Simulation summary

r2SCAN with HSE06 band edges run on AgInS₂ (space group R3̄m, no. 166), native silver interstitial, in the growth limit that most favours this defect finished: formation energy (E_F = E_g/2) = 0.32 eV
DFT-r2SCAN run on Na₂PbP₂O₇ (space group P1̄, no. 2) finished: Fröhlich polaron constant α of conduction electrons = 5.76, dimensionless Fröhlich hole–phonon coupling constant = 10.7, mean polar LO phonon energy = 43 meV
r2SCAN+U run on Gd₇Ti₈O₂₆ (space group P1, no. 1) finished: net spin moment = 0.2 μB/atom
r2SCAN+U run on KVHSe₂O₇ (space group P2₁/m, no. 11) finished: stiffness coefficient c11 = 32.2 GPa, stiffness coefficient c12 = 28.2 GPa, stiffness coefficient c13 = 25.0 GPa, stiffness coefficient c22 = 144 GPa, stiffness coefficient c23 = 26.4 GPa, stiffness coefficient c33 = 86.9 GPa
DFT-r2SCAN run on YPdAl₆ (space group P4/mmm, no. 123) finished: bulk resistivity times mean free path along the axis where the product is largest = 24.1 ×10⁻¹⁶ Ω m²
AMSET without the carriers' screening of phonons (r2SCAN's bands fitted to HSE06's, with spin-orbit coupling) run on β-As₂Te₃ (space group R3̄m, no. 166), temperature: 600, bands: hse06, carriers: electrons, doping: 19 finished: relative contribution of polar optical phonons to electron scattering in the pure crystal at 600 K = 85 %, Fröhlich scattering rate for electrons in the pristine material at 600 K = 39.0 per ps, n-type electrical conductivity from AMSET at a carrier density of 10¹⁹ cm⁻³ and T = 600 K = 383 S/cm, n-type Seebeck coefficient S (10¹⁹ cm⁻³, 600 K, AMSET) = -301 μV/K
linear response in r2SCAN run on PrPtSn (space group P6̄2m, no. 189) finished: total EPC strength = 0.20
DFT-r2SCAN run on Dy3InN (space group Pm-3m) finished: 450 nm reflectance = 50 %, 550 nm reflectance = 58 %, 633 nm reflectance = 58 %, 650 nm reflectance = 57 %